DFT results

| compound | symmetry | theory | result |
|---|---|---|---|
| V<sub>6</sub>NiIr<sub>5</sub> | #10 | r²SCAN | shortest V–Ir bond length 2.59 Å; shortest V–Ni bond length 2.64 Å |
| Ca<sub>4</sub>Pt<sub>2</sub>AgAu | #166 | r²SCAN | shortest Ca–Au bond length 3.04 Å; shortest Ca–Pt bond length 3.04 Å; shortest Ca–Ag bond length 3.08 Å |
| Rb<sub>2</sub>ZrAs<sub>2</sub>S<sub>6</sub> | #147 | r2SCAN+rVV10 | shortest As–S bond length 2.27 Å; shortest Zr–S bond length 2.58 Å; shortest Rb–S bond length 3.31 Å |
| K2Li2ThTe4 | C2/m | r2SCAN+rVV10 | shortest Li–Te bond length 2.77 Å; shortest Th–Te bond length 3.13 Å; shortest K–Te bond length 3.56 Å |
| C<sub>6</sub>H<sub>3</sub>O<sub>2</sub>NCl<sub>2</sub> | #2 | r2SCAN+rVV10 | shortest C–H bond length 1.08 Å; shortest O–N bond length 1.22 Å; minimum C–C interatomic distance 1.38 Å; shortest C–Cl bond length 1.72 Å |
| Rb<sub>5</sub>PaSe<sub>5</sub> | #12 | r2SCAN+rVV10 | shortest Pa–Se bond length 2.73 Å; shortest Rb–Se bond length 3.22 Å |
| LaPt<sub>2</sub>Sb | #62 | r²SCAN | shortest Pt–Sb bond length 2.64 Å; shortest La–Pt bond length 3.06 Å |
| Gd<sub>2</sub>ReO<sub>5</sub> | #87 | r²SCAN | shortest Re–O bond length 1.91 Å; shortest Gd–O bond length 2.30 Å |
| AgAl(SeO4)2 | C2/m | r²SCAN | shortest Se–O bond length 1.61 Å; shortest Al–O bond length 1.85 Å; shortest Ag–O bond length 2.45 Å |
| Y<sub>6</sub>CuZn<sub>5</sub> | #65 | r²SCAN | shortest Y–Cu bond length 3.04 Å; shortest Y–Zn bond length 3.05 Å |
| ScZr<sub>2</sub>As<sub>3</sub> | #12 | r²SCAN | shortest Zr–As bond length 2.73 Å; shortest Sc–As bond length 2.75 Å |
| Cs<sub>2</sub>Mn<sub>3</sub>S<sub>4</sub> | #21 | r2SCAN+rVV10 | shortest Mn–S bond length 2.35 Å; shortest Cs–S bond length 3.56 Å |